Crystal	Symmetry	Functional	Remark	Magnetic moment [μB per formula unit]
FeBiSb	P21/c	DFT (PBE)	another spin order may be lower	1.15
F3Ga2H6O6Tl	No. 165	HSE06+D3	-	0.00
BaBi2K4	No. 160	DFT (r2SCAN)	-	0.00
OS3Sr4	No. 31	DFT (r2SCAN)	-	0.00
In2TeSe	R-3m	DFT (PBE)	-	0.00
Na2Fe(CO3)2	R-3	DFT (r2SCAN)	-	0.00
AgMnPbPt	No. 215	SCAN	another spin order may be lower	4.53
Mn4Mo5Nb	No. 123	DFT (r2SCAN)	doubtful; another spin order may be lower	5.81
Cl6F2GeNb	No. 12	r2SCAN+rVV10	-	0.00
Ni7Si3	C2/m	revTPSS	-	0.00
AgCdCoF6	No. 163	PBE+U	another spin order may be lower	4.00
AcCuSi	No. 109	DFT (r2SCAN)	-	0.00
Nd2ThC3	P-3m1	DFT (r2SCAN)	4f moments left out	1.72
Cr2O3	R-3c	DFT (PBEsol)	-	0.00
LiCdInSe3	Cm	r2SCAN+rVV10	-	0.00
Ag2PbRa2	No. 71	r2SCAN+rVV10	-	0.00
BaMnO6SrW	No. 216	r2SCAN+U	-	0.00
MgSeTe	No. 198	r2SCAN+rVV10	-	0.00
CoRh	No. 187	WC	-	2.50
As32Be16Sn15Tc	No. 81	DFT (r2SCAN)	the magnetic order is undecided	1.00
AgAs3GeSi	No. 8	hybrid DFT (HSE06)	-	0.00
GeHg2Se4	No. 7	r2SCAN+rVV10	-	0.00
S13Sc8Zr3	No. 2	r2SCAN+rVV10	-	0.00
L12 Fe3Pd	Pm-3m	DFT (PBEsol)	-	8.50
Mn2Pd5Cu	I4/mmm	GAM	-	9.33
Pt2Fe2NiSi2	Cm	DFT (r2SCAN)	another spin order may be lower	5.78
O4ScY	No. 74	DFT (r2SCAN)	-	0.00
Bi2LaLi3	No. 164	DFT (r2SCAN)	-	0.00
B8BiFe6O24Y	No. 3	r2SCAN+U	-	0.00
magnetite (Fe3O4)	Fd-3m	DFT (PBE)	not the ground state	13.74
MoS4W	No. 6	vdW-DF3-opt2	-	0.00
Cs2I6LiPu	No. 12	r2SCAN+rVV10	-	0.00